DFT results

Crystal	Space group	Functional	Remark	Result
CrRuSb₆	C2/m, no. 12	r²SCAN+rVV10	-	net magnetic moment 3.4 μB/formula unit
FeNi₉Zn₂	P4/mmm, no. 123	PBEsol	-	total spin moment 6.11 μB/formula unit
GaCrVO4Cl	P-1	r²SCAN+U	-	total spin moment 0.00 μB/formula unit
RhAuCd₂	P4/mmm, no. 123	r2SCAN	-	total magnetic moment 0.00 μB per formula unit
CaAg₂CuF₆	P2₁/c, no. 14	r²SCAN+U	-	magnetic moment per formula unit 1.0 μB
MnRhPtIn	F4̄3m, no. 216	AM05	another spin order may be lower	magnetic moment 4.58 μB per formula unit
UPSe	P4/nmm	PBEsol+SOC	-	magnetic moment per formula unit 1.51 μB
Ca₅Al₂Bi₆	Pbam, no. 55	r²SCAN+rVV10	-	magnetic moment 0.00 μB per formula unit
AlCrGeSe₅	Pnma, no. 62	r²SCAN+rVV10	the magnetic order is undecided	magnetic moment 3.00 μB/formula unit
InSnF₆	R3̄, no. 148	PBEsol	-	total magnetic moment 0.00 μB/formula unit
SrIr2As2	I4/mmm	r2SCAN	-	total magnetic moment 0.00 μB/formula unit
ZrNi8	I4/mmm	r2SCAN	-	net moment 3.21 μB/formula unit
KBICl₃	P2₁, no. 4	r2SCAN	-	total spin moment 0.00 μB per formula unit
rock-salt CrN	Fm-3m	PBEsol	not the ground state	magnetic moment 2.39 μB per formula unit
Mn₂NiAl₃	P4/mmm, no. 123	WC	other calculations of this phase find no net moment	magnetic moment 4.15 μB per formula unit
ScNiAs	F-43m	HSE06	-	magnetic moment per formula unit 0.00 μB
Mg₃CdS₄	P4̄3m, no. 215	r²SCAN+rVV10	-	M_tot 0.00 μB per formula unit
Cs₈PtAu₆	Fm3̄m, no. 225	r2SCAN	-	magnetic moment per formula unit 0.00 μB
Ba2Si2HF	R3m	r2SCAN	-	M_tot 0.00 μB per formula unit
SrAl₂S₄	Cccm, no. 66	HSEsol	-	magnetic moment 0.00 μB per formula unit
Zr₂VMo	Fm3̄m, no. 225	HSE06	not the ground state	magnetic moment per formula unit 4.16 μB
BaLaFeO4	Pnma	r²SCAN+U	-	total spin moment 0.00 μB/formula unit
Cu₂SiTe₂Se	Cmc2₁, no. 36	HSE06	-	total magnetic moment per formula unit 0.00 μB
Th₃GeC₂	P6₃/mmc, no. 194	PBEsol	-	total magnetic moment 0.00 μB per formula unit
Sr₂SbCl	R3̄m, no. 166	r²SCAN+rVV10	-	M_tot per f.u. 0.00 Bohr magnetons
Li₂Cu₂Mg₂PH₄Cl₉	P1, no. 1	r2SCAN	-	total magnetic moment 0.00 μB/formula unit
GdAuF₆	R3̄, no. 148	HSE06	another spin order may be lower	net moment per formula unit 5.00 μB
BaMnAs	P4/nmm	LDA	other calculations of this phase find no net moment	M_tot 1.78 μB per formula unit
Rh₂MnAl	P4/mmm, no. 123	r2SCAN	-	net moment per formula unit 0.00 μB
Mn₃NiAl₄	Pmmm, no. 47	PBEsol	other calculations of this phase find no net moment	total spin moment 4.65 μB/formula unit
La₂Os₃Zn	P6₃/mmc, no. 194	r2SCAN	-	net moment per formula unit 0.00 μB
Fe3CoPdNi	Amm2	r²SCAN+rVV10	another spin order may be lower	total spin moment 11.58 μB/formula unit